First-principles data

[DFT (PBE)] intermetallic FeCoPtNi (space group P2/m) (remark: another spin order may be lower): net moment = 5.43 μB/formula unit